DFT results

When orthorhombic CaBa2S3 [Immm, No. 71] is calculated with r²SCAN with spin–orbit coupling, the valence split off energy is 0.13 eV, the valence spin splitting is 0.00 meV, the valence spin splitting coefficient α is 0.00 eV Å, the conduction spin splitting is 0.00 meV and the conduction spin splitting coefficient α is 0.00 eV Å.
We ran PBEsol on CrB-type NbB and found that its lowest optical phonon at the zone centre (negative if imaginary) is 227.3 cm⁻¹.
When tetragonal Ta2TiO6 [P4_2/mnm, No. 136] is calculated with r²SCAN+U, the elastic constant (C11) is 266 GPa, the elastic constant (C12) is 186 GPa, the elastic constant (C13) is 135 GPa, the elastic constant (C33) is 350 GPa, the elastic constant (C44) is 76.1 GPa and the elastic constant (C66) is 217 GPa.
When monoclinic Mn2SrF6 [C2/m, No. 12] is calculated with r²SCAN+rVV10 (remark: not the ground state), the largest spin moment on one atom is 4.382 μB.
When YIn5 [Cmmm] is calculated with r²SCAN (remark: elastically unstable), the density is 7.30 g/cm³.
We ran r²SCAN+rVV10 on monoclinic ThRb2Cl8 [C2/m, No. 12] and found that its quadrupole coupling size (Th) is 1198 MHz and its highest NQR line (Th) is 335 MHz.
When the triclinic C9H7BrCuN3O2 (111) surface [P-1, No. 2] (terminated by OH2 (out of C4O2H4) over C4OH2 (out of C4O2H4) and CuC4N2H, from the bulk band edges) is calculated with HSE06, the surface ionization energy is 5.31 eV.
We ran r²SCAN on orthorhombic Sn2RhSc [Cmcm, No. 63] and found that its volume is 20.3 Å³/atom.
We ran r²SCAN with hybrid band edges on amorphous Al0.8Dy0.2O1.5 on GaN (remark: a learned potential made the glass; 4f levels left out) and found that its hole barrier is 1.338 eV.
We ran r²SCAN+rVV10 on cubic HgCsBr3 [Pm-3m, No. 221] and found that its interband ε2 (3 eV) is 2.2 and its interband ε2 (5 eV) is 1.7.
When orthorhombic Zn9Ni4Y11 [Cmmm, No. 65] is calculated with r²SCAN, the resistivity times mean free path along worst axis is 38.3 ×10⁻¹⁶ Ω m².
We ran r²SCAN on orthorhombic Al3InN2Sb2 [Cmm2, No. 35] and found that its reflectance at 589 nm is 43.24 %, its refractive index at 589 nm is 3.130, its extinction coefficient at 589 nm is 2.236, its refractive index at 193 nm is 1.447 and its extinction coefficient at 193 nm is 2.182.
When P substituting for Ge (P_Ge) in cubic Be4Ba4Ge19 [I-43m, No. 217] is calculated with a hydrogen-like model (on r²SCAN's band mass) (remark: a hydrogen-like estimate), the P's donor level below the conduction-band bottom is 0.01 eV and the defect's deepest level, from the nearer band edge is 0.01 eV.
We ran OFR2 on hexagonal Cu5Mg [P-62m, No. 189] and found that its volume is 12.3 Å³/atom.
We ran TASK on zinc-blende BeSe (under biaxial strain of -2% in the (111) plane) and found that its calculated smallest direct gap is 5.955 eV. When unstrained BeSe (zincblende, F-43m) is measured, the smallest direct gap is 5.5 eV (direct gap at zone centre).
We ran r²SCAN on tetragonal AlN [P4_2/mnm, No. 136] and found that its mean on site force constant (Al) is 358 N/m and its mean on site force constant (N) is 351 N/m.